Calculated properties

Crystal  Functional  Remark  Vibrational contribution to the entropy at 300 K [k_B per atom]  Phonon zero-point energy [meV per atom]
amorphous Ta0.76Bi0.24O2.26  r²SCAN+rVV10  a learned potential made the glass  2.68  67.4
amorphous C19H16O7Si58 (ρ = 2.457 g/cm³)  r²SCAN+rVV10  a learned potential made the glass  1.58  105
amorphous Hf50Si24Ba15Ti11 oxide  r²SCAN+rVV10  a learned potential made the glass  2.41  74.7
amorphous Al13Hf35Ni52  r2SCAN meta-GGA  a learned potential made the glass; some cells are partly ordered  4.14  31.4
amorphous Zn0.53Ga0.39Sn0.08O1.275  r²SCAN+rVV10  a learned potential made the glass  2.57  64.4
amorphous Sn0.74Si0.26O2  r²SCAN+rVV10  a learned potential made the glass  2.21  77.9
amorphous SiCaBOxNy (Si:Ca:B = 38:35:27, O:N = 81:19)  r²SCAN+rVV10  a learned potential made the glass  1.86  98.4
amorphous B40Mo34W16Si10  r2SCAN meta-GGA  a learned potential made the glass  2.60  62.8
amorphous B20Co42Fe38  r2SCAN meta-GGA  a learned potential made the glass  3.02  48.6
amorphous S0.5Ge0.3Te0.2  r²SCAN+rVV10  a learned potential made the glass  4.19  36.9
amorphous La0.62Si0.23Hf0.09Al0.06O1.66  r²SCAN+rVV10  a learned potential made the glass  2.67  66.9
amorphous As37Se23Te40  r²SCAN+rVV10  a learned potential made the glass  5.48  22.2